Computed values

PBEsol run on HfTi4N5 (No. 139) finished: unit cell volume = 196.0 Å³, number of formula units Z = 2, volume per atom = 9.801 Å³
PBEsol run on Pb3Ti2SiO9 (No. 123) finished: unit cell volume = 172.1 Å³, number of atoms in the cell = 15
r2SCAN run on hcp Ag (P63/mmc) finished: unit cell volume = 34.59 Å³, number of atoms in the cell = 2, volume per atom = 17.30 Å³
r2SCAN+U run on MnWO4 (No. 109) finished: unit cell volume (Z = 4) = 281.0 Å³
MACE-MPA-0 (machine-learned potential) run on Ge3Si3N8 (No. 6) finished: unit cell volume (14 atoms) = 162.3 Å³, volume per atom = 11.59 Å³
r2SCAN run on Al2V4O13 (C2/m) finished: unit cell volume (Z = 6) = 1285 Å³
r2SCAN run on AgZn2F6 (P42/mnm) finished: unit cell volume (18 atoms) = 224.3 Å³
r2SCAN run on Na4AuI5 (No. 166) finished: unit cell volume (hexagonal axes) = 967.5 Å³, number of atoms in the cell = 30
GFN1-xTB (tight binding) run on In2PAs (No. 8) finished: unit cell volume = 654.4 Å³, number of formula units Z = 6
r2SCAN+U run on Eu2ScMoO6 (No. 14) finished: unit cell volume (Z = 2) = 255.2 Å³
r2SCAN run on Ba2Mg12Si7 (No. 147) finished: unit cell volume = 465.1 Å³, number of formula units Z = 1
r2SCAN-L run on Hf3B4 (No. 71) finished: unit cell volume (Z = 2) = 162.3 Å³, volume per atom = 11.59 Å³
PBE run on BaZn2Sb2 (No. 62) finished: unit cell volume = 569.6 Å³, number of atoms in the cell = 20, volume per atom = 28.48 Å³
r2SCAN run on MgAg3 (Pmmm) finished: unit cell volume = 70.42 Å³, number of atoms in the cell = 4
optB88-vdW run on WGeSi (I4mm) finished: unit cell volume (Z = 2) = 88.61 Å³
r2SCAN run on Nb2Cu (No. 69) finished: unit cell volume (12 atoms) = 190.6 Å³
PBEsol run on AgInTe2 (No. 166) finished: unit cell volume (hexagonal axes, Z = 3) = 310.6 Å³
r2SCAN+U run on CaCrSi2O6 (No. 61) finished: unit cell volume = 989.6 Å³, number of formula units Z = 8
PBEsol run on Ir2BiO6 (No. 162) (remark: not the ground state) finished: unit cell volume = 114.3 Å³, number of atoms in the cell = 9
PBEsol+D3(BJ) run on stannite Cu2ZnGeS4 finished: unit cell volume (Z = 2) = 284.4 Å³, volume per atom = 17.78 Å³
r2SCAN run on wurtzite BSb finished: unit cell volume (Z = 2) = 72.20 Å³
LDA run on rhombohedral Bi2Se3 (No. 166) finished: unit cell volume (hexagonal axes, 15 atoms) = 408.7 Å³, volume per atom = 27.25 Å³
r2SCAN run on Ti2TaAlIr4Co8 (No. 42) finished: unit cell volume (Z = 4) = 816.6 Å³
SCAN run on BaCuTeF (No. 129) finished: unit cell volume = 181.8 Å³, number of formula units Z = 2
LDA run on dreyerite (BiVO4) finished: unit cell volume (Z = 4) = 337.2 Å³
PBEsol run on Ba4InGa5Si2 (No. 44) finished: unit cell volume = 667.3 Å³, number of formula units Z = 2
r2SCAN run on In5PAs4 (No. 8) finished: unit cell volume = 558.3 Å³, number of formula units Z = 2, volume per atom = 27.92 Å³
r2SCAN run on Li3OsO4 (No. 139) finished: unit cell volume = 136.2 Å³, number of formula units Z = 2
r2SCAN run on NbTi2 (No. 227) finished: unit cell volume (Z = 8) = 423.2 Å³, volume per atom = 17.63 Å³
r2SCAN+rVV10 run on SrSeS (Ima2) finished: unit cell volume = 305.8 Å³, number of atoms in the cell = 12, volume per atom = 25.48 Å³
r2SCAN run on LuRu (No. 221) finished: unit cell volume = 36.34 Å³, number of formula units Z = 1
PBEsol run on PdPt2NiGe2 (P3m1) finished: unit cell volume (6 atoms) = 88.50 Å³, volume per atom = 14.75 Å³